Q: What does DFT (PBE) give for tetragonal Sc₂InN₃ (scandium indium nitride) [No. 139] (+2.4% uniaxial strain along [001], other dimensions held)?
A: The calculated smallest direct gap is 0.561 eV.

Task: estimate the DFT (PBE) result for orthorhombic intermetallic Fe₃Co₂ [No. 62].
Answer: net magnetic moment 2.29 μB/atom

Task: estimate the r2SCAN meta-GGA result for K2Al2Si3O10 [Fdd2].
Answer: calculated band gap 5.35 eV

Q: What does r2SCAN+rVV10 give for Np2Se5 [P42/nmc]?
A: The density is 8.91 g/cm³, the energy above competing phases is -23 meV/atom, the cohesive energy is 4.76 eV/atom and the states at Fermi level is 0.65 per eV per atom.

Task: estimate the HSE06@PBE result for orthorhombic CaPbHf₂O₆ (calcium lead hafnium oxide) [No. 38].
Answer: calculated smallest direct gap 4.549 eV

Task: estimate the DFT (PBE) result for NaAg2 [Fd-3m] (+1.5% biaxial strain in the (001) plane).
Answer: density of states within about 0.2 eV of the Fermi level 0.275 states/eV per atom, energy relative to the unstrained cell 2.046 meV/atom and mean in-plane stress, positive in tension 0.983 GPa

Q: What does PBEsol on HSE06 bands + spin-orbit coupling give for monoclinic AlBN₂ [No. 8] (-1% biaxial strain in the (001) plane)?
A: The electron mobility at 300 K (mean over directions) is 145.8 cm²/(V s), the electron mobility at 300 K (in the strained plane, on average) is 165.4 cm²/(V s) and the electron mobility at 300 K (normal to the strained plane) is 106.5 cm²/(V s).

Q: What does DFT (PBEsol) give for cubic intermetallic ErYAgCd [No. 216]?
A: The net magnetic moment is 0.60 μB/atom.

Experiment gives CrN (Fm-3m) a formation enthalpy of -117.2 kJ/mol, or -0.6073 eV/atom (298 K).
Task: estimate the r2SCAN meta-GGA result for CrN [Pm-3n].
Answer: formation energy -0.47 eV/atom

Task: estimate the DFT (PBEsol) result for hexagonal TaMo₃N₄ (tantalum molybdenum nitride) [No. 187].
Answer: density of states within about 0.2 eV of the Fermi level 0.328 states/eV per atom, shear modulus (Hill average) 242.0 GPa, Young's modulus (Hill average) 597.3 GPa, elastic constant C11 644.2 GPa, elastic constant C12 204.0 GPa and elastic constant C13 222.9 GPa

Task: estimate the r2SCAN+D4 result for cubic ScHO [No. 216].
Answer: net magnetic moment 0.00 μB/atom

Task: estimate the an independent-particle absorption spectrum (r2SCAN, shifted to HSE06's gap) result for trigonal RbLiSn₂P₂ (rubidium lithium tin phosphide) [No. 164] (gap: HSE06, wavelength: 589, thickness: 500).
Answer: calculated height of the onset of absorption above the band gap 0.24 eV, spread of the onset of absorption between polarisations 0.96 eV, absorption coefficient at 589 nm 16.99 per μm, limiting solar efficiency of a film 500 nm thick 18.3 %, refractive index at 589 nm 3.77 and birefringence at 589 nm 1.028

Task: estimate the DFT (PBEsol) result for hexagonal intermetallic AgAl [No. 194].
Answer: density of states within about 0.2 eV of the Fermi level 0.288 states/eV per atom, mean Fermi velocity 9.581 10⁵ m/s, shear modulus (Hill average) 30.55 GPa, Young's modulus (Hill average) 83.55 GPa, elastic constant C11 136.8 GPa and elastic constant C12 97.63 GPa

Q: What does HSE06@PBE give for tetragonal GaB₂N₂P [No. 119]?
A: The calculated smallest direct gap is 1.884 eV.

Q: What does PBEsol, quasi-harmonic to first order give for monoclinic Ga₂HfO₄ (gallium hafnium oxide) [No. 10]?
A: The mean linear thermal expansion at 300 K by PBEsol is 2.8 10⁻⁶/K, the mean linear thermal expansion from 300 to 1000 K by PBEsol is 4.0 10⁻⁶/K and the mean Grüneisen parameter at 300 K by PBEsol is 0.41.

Experiment gives ZnF2 (P42/mnm) a band gap of 7.0 eV.
Task: estimate the GW (G₀W₀@r2SCAN) result for rutile ZnF2 [P42/mnm].
Answer: calculated band gap 7.96 eV

Task: estimate the r2SCAN+rVV10 result for rhombohedral NaAu₃Tl₂As₂ (sodium gold thallium arsenide) [No. 160] (no spin).
Answer: shear modulus 10 GPa and Young's modulus 27 GPa

In the lab, FeO (wüstite, Fm-3m) shows a density of 5.7 g/cm³.
Q: What does r2SCAN+U give for FeO [C2/m]?
A: The density is 5.78 g/cm³ and the energy above competing phases is 107 meV/atom.

Task: estimate the PBEsol, at 300 K with vibrations result for Ti2CN [R-3m].
Answer: volume at 300 K with vibrations by PBEsol 9.69 Å³ per atom

Task: estimate the r2SCAN+rVV10, for the best-conducting or the mean polarisation result for tetragonal TlCs₂Po₆ [No. 139].
Answer: energy of the lowest plasmon for the best-conducting or the mean polarisation 10.21 eV

Task: estimate the DFT (PBEsol) result for monoclinic LaAcCu₂Te₄ (lanthanum actinium copper telluride) [No. 12].
Answer: calculated band gap 0.00 eV

Task: estimate the r2SCAN+rVV10 result for rhombohedral Cs₃Zr₂Cl₉ (cesium zirconium chloride) [No. 166].
Answer: calculated band gap 0.16 eV

Task: estimate the r2SCAN meta-GGA result for orthorhombic Th₃Cd₂C (thorium cadmium carbide) [No. 65].
Answer: net magnetic moment 0.00 μB/atom

Q: What does GFN1-xTB (tight binding) give for cubic BAs [No. 216] (+2.4% biaxial strain in the (001) plane, other dimensions held)?
A: The mean electron effective mass is 0.38 m_e.

Q: What does r2SCAN meta-GGA give for tetragonal YTh₂S₄ (yttrium thorium sulfide) [No. 123]?
A: The density is 6.38 g/cm³, the cohesive energy is 6.14 eV/atom and the states at Fermi level is 0.35 per eV per atom.

Q: What does r2SCAN meta-GGA give for BaSn2V2O8 [R-3m]?
A: The density is 4.08 g/cm³, the energy above competing phases is 60 meV/atom and the cohesive energy is 5.52 eV/atom.

Task: estimate the DFT (PBE) result for orthorhombic Ti₂VN₃ (titanium vanadium nitride) [No. 71].
Answer: net magnetic moment 0.00 μB/atom

Task: estimate the r2SCAN meta-GGA result for monoclinic CuCdO₂ (copper cadmium oxide) [No. 5].
Answer: volume 11.9 Å³/atom

Q: What does r2SCAN meta-GGA give for trigonal Re₂BeB (rhenium beryllium boride) [No. 156]?
A: The calculated band gap is 0.00 eV.

Task: estimate the DFT (PBE) result for cubic intermetallic Hf₂PdCu [No. 225].
Answer: net magnetic moment 0.00 μB/atom

Task: estimate the DFT (PBE) result for orthorhombic Dy₂Ni₃B₆ (dysprosium nickel boride) [No. 65].
Answer: bulk modulus 189 GPa

Q: What does DFT (PBE) give for Y2CI [P63/mmc]?
A: The spin polarisation of the current, negative for the minority spin is 0.0 %.